Simulation summary

Q: What does r2SCAN+rVV10 give for C12H12Cu2N8 (space group #14)?
A: The m*e (∥ layers) is 33 mₑ, the m*_DOS (electrons) is 13 mₑ, the effective density of states in the conduction band at 300 K is 1.1e+21 cm^-3, the energy of the next conduction band above the lowest one is 0.00 eV, the effective mass of a hole (m*h) is 17 mₑ and the hole mass mh along the layers is 12 mₑ.

Q: What does r2SCAN+rVV10 give for PuBr3-type NdBr3?
A: The m*e (∥ layers) is 1.1 mₑ, the m*_DOS (electrons) is 1.1 mₑ, the effective density of states in the conduction band at 300 K is 2.9e+19 cm^-3, the energy of the next conduction band above the lowest one is 0.23 eV, the effective mass of a hole (m*h) is 1.0 mₑ and the hole mass mh along the layers is 0.76 mₑ.

Task: estimate the r2SCAN+rVV10 result for Sc2Br3Cl (space group #12).
Answer: m*e (∥ layers) 1.6 mₑ, m*_DOS (electrons) 5.8 mₑ, effective density of states in the conduction band at 300 K 3.5e+20 cm^-3, separation between the lowest conduction band and the next one of the same spin 0.03 eV, energy of the opposite-spin conduction band minimum above the CBM 0.02 eV and effective mass of a hole (m*h) 4.2 mₑ

Task: estimate the r2SCAN+rVV10 result for Np(HPO3)2 (space group C2/m).
Answer: m*e (∥ layers) 6.6 mₑ, m*_DOS (electrons) 16 mₑ, effective density of states in the conduction band at 300 K 1.5e+21 cm^-3, separation between the lowest conduction band and the next one of the same spin 0.10 eV, effective mass of a hole (m*h) 7.0 mₑ and hole mass mh along the layers 4.6 mₑ